## CdAlInTe4 (space group I-4)
DFT-PBE results
volume of the unit cell: 489.2 Å³
number of atoms in the cell: 14

## monoclinic SrGa2O4 (strontium gallate) (space group P2_1, #4)
DFT-r2SCAN results
volume of the unit cell: 404.9 Å³
number of formula units Z: 4
volume per atom: 14.46 Å³

## monoclinic MgPb2SnSeS3 (space group Pm, #6)
DFT-r2SCAN results
volume of the unit cell: 197.8 Å³
number of formula units Z: 1

## rocksalt magnesium sulfide
DFT-PBE results
volume of the unit cell: 142.5 Å³
number of atoms in the cell: 8

## hexagonal Mo2AlN (space group P6_3/mmc, #194)
DFT-r2SCAN results
volume of the unit cell (Z = 2): 101.7 Å³
volume per atom: 12.71 Å³

## trigonal ordered Ge0.125Si0.875 (space group P3m1, #156)
DFT (LDA) results
volume of the unit cell: 160.1 Å³
number of atoms in the cell: 8

## Nb3MoBS4 (space group I4/mcm)
DFT-r2SCAN results
volume of the unit cell: 2100 Å³
number of formula units Z: 8

## tetragonal Li2ScBO4 (space group I-4, #82)
SevenNet-0 (machine-learned potential) results
volume of the unit cell (Z = 2): 161.2 Å³